| Crystal | Symmetry | Theory | Result |
|---|---|---|---|
| Cu2ZrO4 | Imma, no. 74 | r2SCAN meta-GGA | unit cell volume 324.0 Å³; number of formula units Z 4 |
| Pb2SbNbO6 | Pmm2, no. 25 | DFT (PBE) | unit cell volume (Z = 1) 174.1 Å³ |
| NaScSe2 | P-3m1, no. 164 | HSE06 hybrid DFT | unit cell volume 93.05 Å³; number of atoms in the cell 4 |
| Ti3AlC2 (titanium aluminium carbide 312) | P63/mmc, no. 194 | r2SCAN meta-GGA | unit cell volume 152.0 Å³; number of formula units Z 2; volume per atom 12.67 Å³ |
| MnVO3 | Cc, no. 9 | r²SCAN+rVV10 | unit cell volume (20 atoms) 201.8 Å³ |
| NaZr2BTe2 | P-3m1 | r²SCAN+rVV10 | unit cell volume (Z = 1) 133.1 Å³; volume per atom 22.18 Å³ |
| FePtPdNi | I-4m2, no. 119 | EAM (force field) | unit cell volume 102.8 Å³; number of atoms in the cell 8 |
| InAl5As3P3 | P3m1 | DFT (PBEsol) | unit cell volume (Z = 1) 268.9 Å³; volume per atom 22.41 Å³ |
| Li2TlCa4InO8 | P4mm, no. 99 | r²SCAN+rVV10 | unit cell volume (16 atoms) 203.4 Å³ |
| KBaTa2O6 | Fm-3m | DFT (PBE) | unit cell volume 540.0 Å³; number of atoms in the cell 40 |
| Cu3SiSe3 | R-3, no. 148 | r²SCANh | unit cell volume (hexagonal axes, Z = 6) 883.3 Å³ |
| NaP3O8 | C2/m, no. 12 | r2SCAN meta-GGA | unit cell volume 262.1 Å³; number of atoms in the cell 24; volume per atom 10.92 Å³ |